Computed values

We ran HSE on NbSeS [R3m] and found that its theoretical Eg (direct) is 0.70 eV.
We ran HSE on PbZnBr4 [I41/amd] and found that its theoretical Eg (direct) is 4.24 eV, its theoretical fundamental gap including spin–orbit effects is 3.46 eV and its theoretical smallest direct gap including spin–orbit coupling (SOC) is 3.47 eV.
We ran HSE on Ba(OCN)I [Pnma] and found that its theoretical Eg (direct) is 5.66 eV.
We ran HSE on C26H16N6 [P-1] and found that its theoretical Eg (direct) is 2.80 eV and its theoretical fundamental gap including spin–orbit effects is 2.77 eV.
When CaTiO3 (Pnma) is measured, the smallest direct gap is 3.5 eV (orthorhombic perovskite, Gamma-Gamma, approximate) and the density is 4 g/cm³ (perovskite, approximate). When orthorhombic CaTiO3 [Pnma] is calculated with HSE, the theoretical Eg (direct) is 3.95 eV, the density is 4.08 g/cc and the decomposition energy (negative if stable) is -16 meV/atom.
When FeSn3P6O24 [R3] is calculated with r²SCAN+U, the theoretical Eg (direct) is 0.30 eV and the theoretical fundamental gap including spin–orbit effects is 0.27 eV.
We ran HSE on TiInAg3Te4 [P-43m] and found that its theoretical Eg (direct) is 1.90 eV, its theoretical fundamental gap including spin–orbit effects is 1.65 eV and its theoretical smallest direct gap including spin–orbit coupling (SOC) is 1.80 eV.
When USrBa2O6 [R-3] is calculated with r²SCAN, the theoretical Eg (direct) is 2.53 eV and the theoretical fundamental gap including spin–orbit effects is 2.21 eV.
We ran HSE on LaAgSn2P4S12 [P1] and found that its theoretical Eg (direct) is 2.77 eV and its theoretical fundamental gap including spin–orbit effects is 2.66 eV.
We ran HSE on GaSbS3 [Pnma] and found that its theoretical Eg (direct) is 2.33 eV, its theoretical fundamental gap including spin–orbit effects is 2.13 eV and its theoretical smallest direct gap including spin–orbit coupling (SOC) is 2.31 eV.
We ran HSE on BiCrIrO6 [P42nm] and found that its theoretical Eg (direct) is 0.55 eV.
We ran HSE06+D3 on CdBaPo2 [Pnma] and found that its theoretical Eg (direct) is 1.08 eV, its theoretical fundamental gap including spin–orbit effects is 0.37 eV, its density is 7.71 g/cc and its decomposition energy (negative if stable) is 20 meV/atom.
When Al2GeO4 [Ama2] is calculated with GW (G0W0 from r²SCAN), the theoretical Eg (direct) is 6.88 eV, the quasiparticle weight at the valence band maximum is 0.80, the quasiparticle weight at the conduction band minimum is 0.83, the theoretical fundamental gap including spin–orbit effects is 6.78 eV and the theoretical smallest direct gap including spin–orbit coupling (SOC) is 6.88 eV.
We ran HSE on PuAgCsBr5 [C2/c] and found that its theoretical Eg (direct) is 3.19 eV.
When Ti6Sr2O11N2 [Cm] is calculated with HSE, the theoretical Eg (direct) is 3.09 eV and the theoretical fundamental gap including spin–orbit effects is 3.09 eV.
When HgCu2SiTe2S2 [C2] is calculated with HSE, the theoretical Eg (direct) is 1.01 eV.